First-principles data

MgZr6O12 (space group R-3) by r2SCAN → E above hull 66 meV atom⁻¹, cohesion energy 7.19 eV atom⁻¹, total DOS at the Fermi energy 0.20 per eV per atom, Sommerfeld constant without mass enhancement 8.7 mJ/(mol K²), calculated density 5.68 g/cm^3
La3RhAg (space group P-1) by r2SCAN → E above hull 39 meV atom⁻¹, cohesion energy 4.46 eV atom⁻¹, total DOS at the Fermi energy 0.94 per eV per atom, Sommerfeld constant without mass enhancement 11.05 mJ/(mol K²), calculated density 7.12 g/cm^3
Sr3Sc(BO3)3 (space group R-3) by r2SCAN → constant-volume heat capacity at 50 K 45 J/(mol K), constant-volume heat capacity at 100 K 126 J/(mol K), constant-volume heat capacity at 200 K 219 J/(mol K), constant-volume heat capacity at 298 K 270 J/(mol K), constant-volume heat capacity at 600 K 346 J/(mol K), constant-volume heat capacity at 1000 K 376 J/(mol K)
ordered Cd0.2Zn0.8Se (space group I-4m2) by r2SCAN → constant-volume heat capacity at 50 K 17.6 J/(mol K), constant-volume heat capacity at 100 K 34.2 J/(mol K), constant-volume heat capacity at 200 K 44.8 J/(mol K), constant-volume heat capacity at 298 K 47.6 J/(mol K), constant-volume heat capacity at 600 K 49.2 J/(mol K), constant-volume heat capacity at 1000 K 49.6 J/(mol K)